Simulation summary

Q: What does GGA-PBEsol give for monoclinic NaSnF2Cl (P21/m, No. 11)?
A: The unit cell volume is 188.9 Å³, the number of formula units Z is 2 and the volume per atom is 18.89 Å³.